compound	space group	method	result
ScCo2Sn	Fm-3m	r2SCAN	Sn 5p electron count per atom (filled states) 3.3; occupied Sn 5p band center relative to the Fermi level -3.76 eV
MgV4O8F4	P1	r²SCAN+U	V 3d electron count per atom (filled states) 2.9; VBM-referenced center of mass of the occupied V 3d partial DOS -4.19 eV; O 2p electron count per atom (filled states) 4.8; VBM-referenced center of mass of the occupied O 2p partial DOS -3.59 eV; F 2p electron count per atom (filled states) 5.6; VBM-referenced center of mass of the occupied F 2p partial DOS -4.28 eV
Sc3AgGa5	P-62m	r2SCAN	Ga 4p electron count per atom (filled states) 2.5; occupied Ga 4p band center relative to the Fermi level -3.52 eV
Sr6Bi2AsI3	C2/m	r²SCAN+rVV10	Bi 6s electron count per atom (filled states) 1.8; VBM-referenced center of mass of the occupied Bi 6s partial DOS -9.29 eV; Bi 6p electron count per atom (filled states) 5.0; VBM-referenced center of mass of the occupied Bi 6p partial DOS -0.62 eV; As 4s electron count per atom (filled states) 1.8; VBM-referenced center of mass of the occupied As 4s partial DOS -9.08 eV
YMgCo4	F-43m	r2SCAN	Y 4d electron count per atom (filled states) 2.7; occupied Y 4d band center relative to the Fermi level -2.59 eV; Co 3d electron count per atom (filled states) 7.8; occupied Co 3d band center relative to the Fermi level -2.56 eV
NaCuOsO5	C2/c	r²SCAN+U	Cu 3d electron count per atom (filled states) 9.4; VBM-referenced center of mass of the occupied Cu 3d partial DOS -2.19 eV; Os 5d electron count per atom (filled states) 4.8; VBM-referenced center of mass of the occupied Os 5d partial DOS -6.16 eV; O 2p electron count per atom (filled states) 4.8; VBM-referenced center of mass of the occupied O 2p partial DOS -3.68 eV
InGaMoO6	P42nm	r2SCAN	Ga 4p electron count per atom (filled states) 0.7; VBM-referenced center of mass of the occupied Ga 4p partial DOS -4.21 eV; Mo 4d electron count per atom (filled states) 3.3; VBM-referenced center of mass of the occupied Mo 4d partial DOS -4.59 eV; O 2p electron count per atom (filled states) 4.8; VBM-referenced center of mass of the occupied O 2p partial DOS -2.68 eV
Mg12RhCu6	Im-3	r2SCAN	Rh 4d electron count per atom (filled states) 9.0; occupied Rh 4d band center relative to the Fermi level -2.16 eV; Cu 3d electron count per atom (filled states) 9.9; occupied Cu 3d band center relative to the Fermi level -3.25 eV
YRh4In3	R-3m	r2SCAN	Y 4d electron count per atom (filled states) 2.1; occupied Y 4d band center relative to the Fermi level -3.21 eV; Rh 4d electron count per atom (filled states) 8.5; occupied Rh 4d band center relative to the Fermi level -2.59 eV; In 5s electron count per atom (filled states) 1.0; occupied In 5s band center relative to the Fermi level -6.81 eV
YThPt6	P4/mmm	r2SCAN	Pt 5d electron count per atom (filled states) 8.9; occupied Pt 5d band center relative to the Fermi level -3.09 eV
CsAuH4	C2/c	r2SCAN	Cs 5p electron count per atom (filled states) 6.0; VBM-referenced center of mass of the occupied Cs 5p partial DOS -6.44 eV; Au 5d electron count per atom (filled states) 9.4; VBM-referenced center of mass of the occupied Au 5d partial DOS -2.62 eV; H 1s electron count per atom (filled states) 1.3; VBM-referenced center of mass of the occupied H 1s partial DOS -1.47 eV
U2Ru3Be	R-3m	r2SCAN	U 6d electron count per atom (filled states) 2.8; occupied U 6d band center relative to the Fermi level -2.97 eV; U 5f electron count per atom (filled states) 2.9; occupied U 5f band center relative to the Fermi level -1.17 eV; Ru 4d electron count per atom (filled states) 7.1; occupied Ru 4d band center relative to the Fermi level -2.60 eV
La3NiPt3	Imm2	r2SCAN	Pt 5d electron count per atom (filled states) 9.0; occupied Pt 5d band center relative to the Fermi level -3.44 eV
Nb4AgGaC2	P-6m2	r2SCAN	Ga 4p electron count per atom (filled states) 2.1; occupied Ga 4p band center relative to the Fermi level -2.99 eV; C 2p electron count per atom (filled states) 3.1; occupied C 2p band center relative to the Fermi level -4.75 eV
Zr2Pd4Al3	C2/m	r2SCAN	Zr 4d electron count per atom (filled states) 2.9; occupied Zr 4d band center relative to the Fermi level -2.66 eV; Pd 4d electron count per atom (filled states) 9.2; occupied Pd 4d band center relative to the Fermi level -3.84 eV; Al 3p electron count per atom (filled states) 2.3; occupied Al 3p band center relative to the Fermi level -3.20 eV
La2PtCu3	Fmmm	r2SCAN	La 5d electron count per atom (filled states) 2.2; occupied La 5d band center relative to the Fermi level -2.55 eV; La 4f electron count per atom (filled states) 0.2; occupied La 4f band center relative to the Fermi level -2.23 eV; Pt 5d electron count per atom (filled states) 9.1; occupied Pt 5d band center relative to the Fermi level -3.37 eV